Simulation summary

When AgCu2S4Sb (I-42m) is calculated with r2SCAN meta-GGA, the mean on-site interatomic force constant (IFC) for Ag is 47 N/m, the mean on-site interatomic force constant (IFC) for Cu is 56 N/m, the mean on-site interatomic force constant (IFC) for Sb is 218 N/m and the mean on-site interatomic force constant (IFC) for S is 122 N/m.
When SrCrAsO6 (P312) is calculated with r2SCAN+U, the mean on-site interatomic force constant (IFC) for Sr is 90 N/m, the mean on-site interatomic force constant (IFC) for Cr is 491 N/m, the mean on-site interatomic force constant (IFC) for As is 516 N/m and the mean on-site interatomic force constant (IFC) for O is 242 N/m.